At the r2SCAN level, SnNi₂Y (#51) shows a calculated band gap of 0.00 eV. According to r2SCAN, ZnCs₃H₅ (#140) has a ν of the strongest IR band of 553 cm-1, a band strength A of the most intense IR absorption of 2866 km/mol, a total integrated IR intensity of 11866 km/mol and a highest longitudinal-optic (LO) polar mode frequency of 1464 cm-1. According to r2SCAN, Al₄InAu₃Ba₂ (#115) has an energy width ΔE of the hyperbolic window of 0.00 eV and a mean interband ε″ (800–2500 nm) of 31. According to PBEsol, quartz (SiO₂) (#154) has a lowest optical phonon frequency at Γ (imaginary shown as negative) of 119.4 cm-1, a directionally averaged lattice thermal conductivity κL at 300 K of 5.277 W m-1 K-1, a basal-plane (⊥ c) lattice thermal conductivity at T = 300 K of 4.159 W m-1 K-1, a c-axis phonon thermal conductivity κph at T = 300 K of 7.512 W m-1 K-1 and a κl,avg (300 K, no isotope scattering) of 5.287 W m-1 K-1. In the lab, it shows a thermal conductivity of 7.6 W/(m K) (quartz, 293 K), a thermal conductivity of 6.5 W/(m K) (α-quartz, single crystal, in the basal plane) and a thermal conductivity of 11.6 W/(m K) (quartz, single crystal, along c, 273 K).